Crystal	Space group	Case	Theory	Remark	Result
Cu2Mn5LiKAs5	P4/nmm, No. 129	double counting: fixed, kelvin: 600	r2SCAN+DMFT at 600 K with a fixed double counting	-	DMFT magnetic-ion character of the band-edge states (lesser of the two edge values, 0 if there is no gap or a broad band defines it) 0.00 %
Y3Ge5/AlGaAs2(001) interface	-	-	r2SCAN with HSE06 band edges	this method failed a lab check: a barrier's change between two contacts on one III–V crystal; this method failed a lab check: a barrier's change between two nitrides or other such compounds on Si or Ge	n-type SBH 0.54 eV; p-type SBH 1.20 eV
β-tin tungstate	-	-	DFT-r2SCAN	-	high-frequency dielectric constant ε∞ (r2SCAN) 4.01
Al3CoIr2	P-3m1, No. 164	-	DFT-r2SCAN	-	atomic volume 13 A^3/atom
Zn3V3C	Fd-3m, No. 227	-	DFT-r2SCAN	-	average net Bader charge per V atom 1.05 e; average net Bader charge per Zn atom -0.40 e; average net Bader charge per C atom -1.96 e
Pt3LaGe	P4mm, No. 99	-	DFT-r2SCAN	-	mean Bader basin volume V_Bader of La 20.0 Å^3; mean Bader basin volume V_Bader of Pt 21.0 Å^3; mean Bader basin volume V_Bader of Ge 13.9 Å^3
tin monoxide	Pmn21, No. 31	for T = 300 K	r2SCAN+rVV10	-	lattice contribution to the thermal conductivity 13 W/(m K); lattice thermal conductivity κl in the absence of isotopic disorder 14 W/(m K); lattice thermal conductivity at a crystallite size of 100 nm 6.4 W/(m K); lattice thermal diffusivity αL 7.2 mm²/s; heat capacity at constant volume (Cv) 1.86 MJ/(m³ K); heat-capacity-weighted anharmonic phonon linewidth as a percentage of frequency 1.5
SnGaBaH	P3m1, No. 156	Dy-for-Ba substitution, host decomposition products as atomic reservoirs	r2SCAN with HSE06 band edges	-	formation energy E_f of the defect with charge +1 for a Fermi level at the top of the valence band 1.04 eV; formation energy E_f of the defect with charge 0 for a Fermi level at the top of the valence band 1.85 eV
CuGaO2	Pna21	(100) surface, ending in O over Ga, O and Cu	DFT-r2SCAN	-	surface energy 0.8 J/m²
GeNb2O6	R3, No. 146	-	DFT-r2SCAN	-	mean Bader basin volume V_Bader of Ge 20.1 Å^3; mean Bader basin volume V_Bader of Nb 9.2 Å^3; mean Bader basin volume V_Bader of O 14.0 Å^3
C16H14FeN6S4	P-1, No. 2	-	r2SCAN+rVV10	-	shear elastic modulus 7.0 GPa; elastic modulus (E) 18.7 GPa; lateral contraction ratio ν 0.33; ρ 1.63 g/cm3; K 17.0 GPa; universal anisotropy index (5G_V/GR + KV/KR − 6) 4.5
AlNi3Y4	Pmm2, No. 25	-	DFT-r2SCAN	-	Vzz at the Al nucleus 2.41 ×10²¹ V/m²; quadrupole asymmetry parameter for aluminum 0.26; modulus of the aluminum nuclear quadrupole coupling e²Qq/h 8.55 MHz; Al NQR frequency ν_NQR (highest line) 2.53 MHz
LiAsF6	R-3	interstitial Li, in the growth that favours it most	r2SCAN with HSE06 band edges	further charges may be stable	formation energy E_f of the defect with charge +1 for a Fermi level at the top of the valence band -4.46 eV; formation energy E_f of the defect with charge 0 for a Fermi level at the top of the valence band 1.96 eV
MgLa3O	Cmmm, No. 65	-	r2SCAN+rVV10	-	nearest-neighbour La–O distance 2.51 Å; first-neighbor distance r(Mg–Mg) 3.51 Å
IrV3Nb2	P63/mmc, No. 194	-	DFT-r2SCAN	-	average net Bader charge per Nb atom 0.79 e; average net Bader charge per V atom 0.28 e; average net Bader charge per Ir atom -2.44 e
InOBr on GeSe	-	-	r2SCAN+rVV10 with HSE06 band edges	this method failed a lab check: barrier for holes	VBM of GeSe relative to InOBr 2.95 eV
C4H7LiO6	P21/c, No. 14	-	r2SCAN+rVV10	-	shear elastic modulus 10.2 GPa; elastic modulus (E) 26.5 GPa; lateral contraction ratio ν 0.29; ρ 1.69 g/cm3; K 18.8 GPa; universal anisotropy index (5G_V/GR + KV/KR − 6) 2.4
Zr8CO3	C2/m	-	DFT-r2SCAN	-	elastic constant C46 36.0 GPa
SnMnY2O6	R3, No. 146	-	r2SCAN+U and HSE06	-	εs 14
NaO(10-10) grown on NaF(100)	-	-	r2SCAN+rVV10 with HSE06 band edges	-	VBM of NaO relative to NaF 4.16 eV; CBM of NaO relative to NaF -0.696 eV
In2GaTe3	P-3m1	-1% biaxial strain in the (0001) plane	PET-MAD-S 1.6 (machine-learned potential)	-	ΔE vs. the undeformed cell 1.088 meV/atom; average in-plane stress (tensile positive) -0.631 GPa
NaBr(100) grown on AgAlSe2(101), fit 3	-	-	r2SCAN+rVV10 with HSE06 band edges	-	VBM of NaBr relative to AgAlSe2 -1.37 eV; CBM of NaBr relative to AgAlSe2 1.66 eV
IrSe2F	R3m	-	r2SCAN+rVV10	-	energy above hull (E_hull) 142 meV/atom; cohesive energy per atom 4.17 eV/atom; ρ 7.54 g/cm3; formation enthalpy with spin-orbit coupling -0.698 eV/atom
InHf6N	R-3, No. 148	(11-20) surface plane, 8.4-Å-thick slab	optB88-vdW	-	density of states within about 0.2 eV of the Fermi energy 0.993 states/eV per atom